First-principles data

- NiPt3S4 in P42/m: r2SCAN density 9.68 g/cm³, energy above competing phases 12 meV/atom, cohesive energy 4.70 eV/atom
- YIrH4 in Cmcm: PBEsol density 8.72 g/cm³, states at Fermi level 0.23 per eV per atom
- CaCu in Cmcm: r2SCAN density 3.65 g/cm³, energy above competing phases -9 meV/atom, cohesive energy 3.10 eV/atom, states at Fermi level 0.53 per eV per atom [experimental value: CaCu (α, Pnma): density = 3.52 g/cm³ (X-ray diffraction)]
- CsSrPS4 in P21: PBE density 2.96 g/cm³, energy above competing phases -68 meV/atom
- Ga4GeAs3 in P-43m: r2SCAN density 5.22 g/cm³, cohesive energy 3.25 eV/atom, states at Fermi level 0.396 per eV per atom
- silver tetrachloroaurate (AgAuCl4) in C2/c: optB86b-vdW density 4.98 g/cm³, energy above competing phases 13 meV/atom
- TaNb4SiB2 in I4/mcm: r2SCAN density 8.83 g/cm³, energy above competing phases 1 meV/atom, cohesive energy 7.07 eV/atom, states at Fermi level 0.39 per eV per atom
- V2F5 in C2/c: r2SCAN+U density 3.72 g/cm³
- LiZrCoSn in F-43m: PBE density 7.32 g/cm³, energy above competing phases -56 meV/atom, cohesive energy 4.49 eV/atom
- Bi2Cd3I12 in P622: r2SCAN+rVV10 density 3.53 g/cm³, energy above competing phases 99 meV/atom, cohesive energy 2.08 eV/atom
- Li2PtH3 in Immm: r2SCAN density 6.39 g/cm³, energy above competing phases 20 meV/atom, cohesive energy 3.13 eV/atom, states at Fermi level 0.08 per eV per atom
- ditungsten trinitride (W2N3) in I4/mmm: PBE density 12.13 g/cm³, energy above competing phases 201 meV/atom, cohesive energy 6.77 eV/atom, states at Fermi level 0.25 per eV per atom
- IrCu3H6 in R-3m: r2SCAN density 6.48 g/cm³, energy above competing phases 42 meV/atom, cohesive energy 3.24 eV/atom
- Cs2NaNpCl6 in Fm-3m: r2SCAN+rVV10 density 3.87 g/cm³, cohesive energy 3.95 eV/atom
- Mg4Rh7P6 in Im-3m: r2SCAN density 6.89 g/cm³, energy above competing phases -12 meV/atom, cohesive energy 4.68 eV/atom, states at Fermi level 0.26 per eV per atom
- Rb2Pd in Fm-3m: r2SCAN+rVV10 density 3.61 g/cm³, cohesive energy 1.88 eV/atom
- Mn2CoNi in Pm-3m: r2SCAN density 7.89 g/cm³, cohesive energy 4.20 eV/atom, states at Fermi level 0.47 per eV per atom
- Mo2AsN in P-6m2: PBEsol density 9.245 g/cm³, mean distance to the nearest neighbour 2.280 Å, lattice constant a 3.014 Å, lattice constant c 6.411 Å, mean distance from the N site to its 6 nearest neighbours 2.186 Å
- K2Fe(CN)4 in P4/m: r2SCAN density 1.06 g/cm³, cohesive energy 5.13 eV/atom
- MgTa3C4 in Pm-3m: r2SCAN density 11.57 g/cm³, energy above competing phases 82 meV/atom, cohesive energy 7.44 eV/atom, states at Fermi level 0.23 per eV per atom
- LuAgSn in F-43m: r2SCAN density 9.21 g/cm³, cohesive energy 4.00 eV/atom, states at Fermi level 0.125 per eV per atom
- Sc2PI2 in P-3m1: LDA density 5.00 g/cm³, states at Fermi level 0.31 per eV per atom
- MgAu2Sn3 in Pn-3m: r2SCAN density 9.04 g/cm³, energy above competing phases 39 meV/atom, cohesive energy 3.30 eV/atom, states at Fermi level 0.36 per eV per atom
- N2BrCl in Pmma: r2SCAN+D4 density 2.08 g/cm³, energy above competing phases 21 meV/atom
- VS in Cmcm: r2SCAN density 4.38 g/cm³, energy above competing phases -96 meV/atom, cohesive energy 5.13 eV/atom [experimental value: VS (phase not stated): density = 4.89 g/cm³]
- Na2Hf3BS4 in R-3m: r2SCAN density 6.57 g/cm³, cohesive energy 5.46 eV/atom, states at Fermi level 0.21 per eV per atom
- Na2InNpO6 in P21/c: r2SCAN density 6.34 g/cm³, energy above competing phases 56 meV/atom, cohesive energy 4.88 eV/atom
- Fe3AlB in Pm-3m: PBEsol density 6.332 g/cm³, mean distance to the nearest neighbour 2.044 Å, lattice constant a 3.776 Å, mean distance from the B site to its 6 nearest neighbours 1.888 Å
- La3In in Fm-3m: PBE density 6.71 g/cm³, energy above competing phases 146 meV/atom, cohesive energy 3.91 eV/atom, states at Fermi level 1.80 per eV per atom
- RbCrI3 in P21/c: r2SCAN+rVV10 density 4.68 g/cm³, energy above competing phases -8 meV/atom, cohesive energy 2.84 eV/atom
- CeSi5 in Immm: r2SCAN density 4.44 g/cm³, energy above competing phases 155 meV/atom, cohesive energy 4.74 eV/atom, states at Fermi level 0.54 per eV per atom
- Ac2MnPtO6 in P21/c: r2SCAN+U density 9.87 g/cm³, energy above competing phases 23 meV/atom